Computed values

Nb4Mn3Fe (Pmmm), -1.6% biaxial strain in the (010) plane by PBEsol+DMFT → Sommerfeld coefficient 22.944 mJ/(mol K²)
Nb₄FeP (P4/nbm), double counting: fixed, bands: pbesol, kelvin: 600 by PBEsol+DMFT at 600 K with a fixed double counting → DMFT magnetic-ion character of the band-edge states (lesser of the two edge values, 0 if there is no gap or a broad band defines it) 0.00 %, electronic heat capacity coefficient by DMFT 10.92 mJ/(mol K²)
RuRhPt₆ (C2/m) by r²SCAN → E above hull 16 meV atom⁻¹, atomisation energy per atom 5.73 eV atom⁻¹, electronic DOS g(EF) 1.31 per eV per atom, band-structure Sommerfeld coefficient γ_band 24.72 mJ/(mol K²), volumetric mass density 19.12 g cm⁻³, E_form (SOC) -0.005 eV atom⁻¹
TiNi₇Sb₂As₂ (I4/mmm) by r²SCAN → E above hull 78 meV atom⁻¹, atomisation energy per atom 4.29 eV atom⁻¹, electronic DOS g(EF) 0.39 per eV per atom, band-structure Sommerfeld coefficient γ_band 11.0 mJ/(mol K²), volumetric mass density 7.72 g cm⁻³, E_form (SOC) -0.283 eV atom⁻¹
Ag₂CdGeTe₃Se (Cm) by r2SCAN+rVV10 → vib. entropy (50 K) 84.8 J/(mol K), vib. entropy (100 K) 174.4 J/(mol K), vib. entropy (200 K) 295.2 J/(mol K), vib. entropy (298 K) 371.2 J/(mol K), vib. entropy (600 K) 508.0 J/(mol K), vib. entropy (1000 K) 609.6 J/(mol K)
Zr2Co2In (P4/mbm) by a learned potential, harmonic, at constant volume, without any electrons' part, on a structure that the potential relaxed and DFT didn't → constant-volume heat capacity CV at 298 K (MLIP, harmonic approximation) 119.5 J/(mol K)
HgNbCl4 (P4/mcc) by r2SCAN+rVV10 → E above hull 84 meV atom⁻¹, atomisation energy per atom 3.39 eV atom⁻¹, electronic DOS g(EF) 0.08 per eV per atom, band-structure Sommerfeld coefficient γ_band 1.14 mJ/(mol K²), volumetric mass density 4.93 g cm⁻³, E_form (SOC) -1.257 eV atom⁻¹
NbV2Sb (Cmcm) by PBEsol+DMFT → Sommerfeld coefficient 10.128 mJ/(mol K²)
LaNi2Ga (Pmmn) by r²SCAN → E above hull 10 meV atom⁻¹, atomisation energy per atom 4.52 eV atom⁻¹, electronic DOS g(EF) 0.53 per eV per atom, band-structure Sommerfeld coefficient γ_band 5.04 mJ/(mol K²), volumetric mass density 7.44 g cm⁻³
NaCd₂InTe₄ (I4̄2m) by r2SCAN+rVV10, harmonic → upper-to-lower edge frequency ratio of the lowest phonon band gap (r2SCAN, 1 if no gap) 1.07, DFT-r2SCAN zero point energy 20.0 meV atom⁻¹, r²SCAN-calculated S_vib at 298 K 376.0 J/(mol K)
TaWCo8Cu2 (P-4m2), 2 + 2 superlattice by PBEsol+DMFT → Sommerfeld coefficient 52.25 mJ/(mol K²)
Gd₅Ir₂ (C2/c) by r²SCAN → E above hull 0.0 meV atom⁻¹, atomisation energy per atom 5.53 eV atom⁻¹, electronic DOS g(EF) 0.74 per eV per atom, band-structure Sommerfeld coefficient γ_band 12.18 mJ/(mol K²), volumetric mass density 10.27 g cm⁻³, E_form (SOC) -0.609 eV atom⁻¹
Ba₂Rh₃ (Fdd2) by r²SCAN → E above hull 37 meV atom⁻¹, atomisation energy per atom 4.24 eV atom⁻¹, electronic DOS g(EF) 0.91 per eV per atom, band-structure Sommerfeld coefficient γ_band 10.75 mJ/(mol K²), volumetric mass density 7.92 g cm⁻³
PtGa with Co substituted for 1 of the 12 Pt atoms and Al for 5 of the 12 Ga atoms by r²SCAN → reaction volume change ΔV/V0 (elements → compound) -10.8 %, ΔfH -0.812 eV/atom, ΔE vs. competing phases 0.011 eV/atom
LaTiNbO6 (P3) by r2SCAN, harmonic, at constant volume → r²SCAN-calculated harmonic lattice heat capacity Cv at 298 K 171.9 J/(mol K)
Mg₁₄AlSb (Amm2) by r²SCAN → E above hull 72 meV atom⁻¹, atomisation energy per atom 1.89 eV atom⁻¹, electronic DOS g(EF) 0.33 per eV per atom, band-structure Sommerfeld coefficient γ_band 12.3 mJ/(mol K²), volumetric mass density 2.28 g cm⁻³, E_form (SOC) -0.011 eV atom⁻¹
Ti₆O (P3̄1m) by PBEsol+DMFT → Sommerfeld coefficient 13.531 mJ/(mol K²)
hexagonal Na3Sb (P63/mmc) by PET-OMAD-S (machine-learned potential) → frequency of the lowest Γ-point optical mode (negative values denote imaginary frequencies) 45.68 cm^-1, average linear CTE at room temperature 27.54 ×10⁻⁶ K⁻¹, linear thermal expansivity normal to the c-axis at room temperature 35.38 ×10⁻⁶ K⁻¹, αc at room temperature 11.87 ×10⁻⁶ K⁻¹, heat-capacity-weighted average of the mode Grüneisen parameters at room temperature 1.160, Cp at room temperature 99.48 J/(mol K)
SrRuO4F (C2/m), on the lattice of CaRuO4F by PBEsol+DMFT → Sommerfeld coefficient 35.028 mJ/(mol K²)
BaAg2TiO4 (I222) by r²SCAN → heat capacity at 50 K and constant volume 60.8 J/(mol K), heat capacity at 100 K and constant volume 104.0 J/(mol K), heat capacity at 200 K and constant volume 147.2 J/(mol K), heat capacity at 298 K and constant volume 168.0 J/(mol K), heat capacity at 600 K and constant volume 189.6 J/(mol K), heat capacity at 1000 K and constant volume 196.0 J/(mol K)
Ca4SnSb (P4/mmm) by r²SCAN → E above hull 43 meV atom⁻¹, atomisation energy per atom 3.23 eV atom⁻¹, electronic DOS g(EF) 0.50 per eV per atom, band-structure Sommerfeld coefficient γ_band 7.08 mJ/(mol K²), volumetric mass density 3.21 g cm⁻³, E_form (SOC) -0.873 eV atom⁻¹
La₃YV₄O₁₆ (C222) by r²SCAN → vib. entropy (50 K) 34 J/(mol K), vib. entropy (100 K) 132 J/(mol K), vib. entropy (200 K) 336 J/(mol K), vib. entropy (298 K) 502 J/(mol K), vib. entropy (600 K) 854 J/(mol K), vib. entropy (1000 K) 1142 J/(mol K)
SrIrAl₄ (Pmma) by r²SCAN → E above hull 13 meV atom⁻¹, atomisation energy per atom 4.50 eV atom⁻¹, electronic DOS g(EF) 0.28 per eV per atom, band-structure Sommerfeld coefficient γ_band 3.96 mJ/(mol K²), volumetric mass density 5.40 g cm⁻³, E_form (SOC) -0.616 eV atom⁻¹
Mn₂Fe₅Al (I4/mmm) by r²SCAN → E above hull 59 meV atom⁻¹, atomisation energy per atom 4.22 eV atom⁻¹, electronic DOS g(EF) 0.40 per eV per atom, band-structure Sommerfeld coefficient γ_band 7.44 mJ/(mol K²), volumetric mass density 6.94 g cm⁻³